First-principles data

compound	symmetry	system	method	remark	E_form (EF at midgap) [eV]
monoclinic C16H6O8Pb2	C2/m	F_{O} defect, 8j site at (0.2, 0.19, 0.79), in equilibrium with the host's decomposition products	r2SCAN+rVV10 with HSE06 band edges	-	1.79
monoclinic Ba3As14	P21/c	Va_{As} defect, 4e site at (0.34, 0.72, 0.72), most favorable growth conditions for the defect	r2SCAN+rVV10 with HSE06 band edges	further charges may be stable	1.30
trigonal SnBiSbO6	P-31c	Sn_{Bi} defect, at the chemical potential limit most favorable to the defect	r2SCAN with HSE06 band edges	further charges may be stable	1.60
scheelite-type MoSrO4	-	Mo_{Sr} defect, at the chemical potential limit most favorable to the defect	r2SCAN with HSE06 band edges	-	2.18
tetragonal Ga3Fe	P42/mnm	H_{i} defect, at the chemical potential limit most favorable to the defect	r2SCAN with HSE06 band edges	further charges may be stable	0.89
triclinic V8BaO21	P-1	Ni_{V} defect, 2i, frac. coords. 0.46 0.18 0.08, growth conditions minimizing the defect's E_form	r2SCAN with HSE06 band edges	further charges may be stable	3.25
hexagonal Zn3YN3	P63/mmc	Al_{Zn} defect, 2c position, fractional coordinates 1/3, 2/3, 0.25, at the chemical potentials of the compound's decomposition products	r2SCAN with HSE06 band edges	-	0.39
Ba3TiS5	I4/mcm	Ba vacancy, site 8h at 0.16 0.66 0, in the growth that favours it most	r2SCAN+rVV10 with HSE06 band edges	further charges may be stable	0.85
hexagonal BaZnBO3F	P-6	Li_{Zn} defect, at the chemical potential limit most favorable to the defect	r2SCAN with HSE06 band edges	further charges may be stable	0.34
PbIBr	Pnma	I vacancy, in the growth that favours it most	r2SCAN+rVV10 with HSE06 band edges	further charges may be stable	0.46
monoclinic PdZnLa2O6	P21/c	Pd_{La} defect, at the chemical potentials of the host's decomposition phases	r2SCAN with HSE06 band edges	-	3.22
orthorhombic ordered W0.5Mo0.5S2	Cmm2	Nb_{Mo} defect, at the chemical potential limit most favorable to the defect	r2SCAN+rVV10 with HSE06 band edges	-	-0.43